SevenNet-0 (machine-learned potential) gives BaNbP2O8 (P-3m1) a cell volume V of 183.4 Å³, a number of atoms in the cell of 12 and a volume per atom of 15.28 Å³.
PET-OMat-S (machine-learned potential) predicts that Ni5PtCo2 (#139) has a cell volume V of 184.4 Å³ and a number of atoms in the cell of 16.
r2SCAN meta-GGA gives Mg2ScZn (#139) a cell volume V (16 atoms) of 322.5 Å³.
DFT-LDA gives ScZrRh2 (#123) a cell volume V of 65.14 Å³, a number of formula units Z of 1 and a volume per atom of 16.29 Å³.
r2SCAN meta-GGA gives Nb4Mn3Be6 (#166) a cell volume V (hexagonal axes) of 485.2 Å³ and a number of atoms in the cell of 39.
DFT (PBE) gives MgC2N4H2 (P-4) a cell volume V (18 atoms) of 317.7 Å³.
r²SCAN+rVV10 predicts that PuCl4 (#13) has a cell volume V (Z = 2) of 298.6 Å³.
r2SCAN meta-GGA gives Ga2IrO5 (#2) a cell volume V of 360.6 Å³ and a number of atoms in the cell of 32.
r2SCAN meta-GGA predicts that Ti3AlH (Pm-3m) has a cell volume V (5 atoms) of 67.40 Å³.
PET-MAD-S 1.6 (machine-learned potential) predicts that Zn5CdTe5Se (#8) has a cell volume V of 685.7 Å³ and a number of formula units Z of 2.
r²SCAN+D4 predicts that NbOCl3 (Imm2) has a cell volume V (Z = 4) of 493.6 Å³.
MACE-MPA-0 (machine-learned potential) predicts that Zr3NbFe4P4 (#6) has a cell volume V (12 atoms) of 163.8 Å³.
r2SCAN meta-GGA gives Co15GaB16 (Cm) a cell volume V (Z = 2) of 494.7 Å³.
r2SCAN meta-GGA gives La2NiRh2Si3 (#38) a cell volume V (16 atoms) of 295.5 Å³ and a volume per atom of 18.47 Å³.
PET-OMAD-S (machine-learned potential) gives LaCuSb2 (P4/nmm) a cell volume V of 192.3 Å³ and a number of formula units Z of 2.
MACE-MPA-0 (machine-learned potential) gives MnAg2Au6Cu2 (C2/m) a cell volume V (22 atoms) of 369.3 Å³.
HISS predicts that PtZnAg7 (#44) has a cell volume V (Z = 2) of 305.1 Å³ and a volume per atom of 16.95 Å³.
r2SCAN meta-GGA gives La3Cu3P4 (#166) a cell volume V (hexagonal axes) of 618.0 Å³ and a number of formula units Z of 3.
r2SCAN meta-GGA predicts that ScOsGe (#189) has a cell volume V (Z = 3) of 144.5 Å³.
r²SCAN+rVV10 predicts that NaMo3S3 (C2/m) has a cell volume V of 563.9 Å³ and a number of formula units Z of 4.
MACE-MPA-0 (machine-learned potential) predicts that Ni3Zn3Sn2 (#25) has a cell volume V (8 atoms) of 119.4 Å³.
r2SCAN meta-GGA predicts that Li2CuSb (#216) has a cell volume V of 249.9 Å³ and a number of formula units Z of 4.
r²SCAN+D3(BJ) gives C2F4 (#14) (remark: doubtful: two programs disagree under rVV10) a cell volume V (Z = 2) of 146.1 Å³.
DFT (PBEsol) predicts that TiCu3Al2 (#194) has a cell volume V of 160.2 Å³ and a number of formula units Z of 2.
rVV10 predicts that BaO4Br2 (#68) has a cell volume V of 532.9 Å³, a number of atoms in the cell of 28 and a volume per atom of 19.03 Å³.
r2SCAN meta-GGA gives MoPdSi (#216) a cell volume V (12 atoms) of 206.4 Å³ and a volume per atom of 17.20 Å³.
MACE-MPA-0 (machine-learned potential) gives Ba2RhZnSe6 (#225) a cell volume V of 1053 Å³ and a number of atoms in the cell of 40.
DFT (PBEsol) gives K4AuCuAsP (#8) a cell volume V of 431.7 Å³ and a number of atoms in the cell of 16.
r²SCAN+U predicts that MoO(SO4) (P4/n) has a cell volume V (Z = 4) of 323.7 Å³.
r2SCAN meta-GGA gives TaNbPdNi (#99) a cell volume V of 61.67 Å³ and a number of formula units Z of 1.
PBE+D3(BJ) predicts that CaBrCl (#10) has a cell volume V of 177.9 Å³ and a number of atoms in the cell of 6.
HSE06 hybrid DFT predicts that NaTiS2 (P-3m1) has a cell volume V (Z = 1) of 71.49 Å³ and a volume per atom of 17.87 Å³.